C4H8Li2O8 (P-1), holes / r2SCAN + spin-orbit coupling / largest ratio of power factor to scattering time at 300 K: 19 ×10¹⁰ W/(m K² s) / largest ratio of power factor to scattering time at 600 K: 18 ×10¹⁰ W/(m K² s)
YVO4 (I41/amd) / DFT-r2SCAN / in-plane (ab) electron effective mass: 1.4 m₀ / electron effective mass along c: 1.0 m₀